DFT results

SiTa2 in I4/mcm by DFT-LDA -> unit cell volume (Z = 4) 185.5 Å³
CdO6Sn2Zn in R3 by DFT (PBE) -> unit cell volume (hexagonal axes) 385.9 Å³, number of formula units Z 3, volume per atom 12.86 Å³
AgAuIn6Ni4 in P2/m by DFT (PBEsol) -> unit cell volume 222.1 Å³, number of atoms in the cell 12
P-AlCTi3 by PET-MAD-S 1.6 (machine-learned potential) -> unit cell volume 72.37 Å³, number of formula units Z 1